compound & symmetry & theory & remark & highest optical phonon frequency at Γ [cm⁻¹] \\
\hline
V$_{4}$InGeN$_{2}$ & P-6m2, hexagonal & PET-OMat-S (machine-learned potential) & without LO-TO splitting & 584 \\
Mn$_{2}$VSbO$_{6}$ & P2$_{1}$/c, monoclinic & r2SCAN+U & without LO-TO splitting & 719 \\
chalcopyrite silver aluminum telluride & - & r²SCAN & without LO-TO splitting & 313 \\
Hf$_{2}$SnSe$_{4}$Te$_{2}$ & P3m1, trigonal & rev-vdW-DF2 & without LO-TO splitting & 216 \\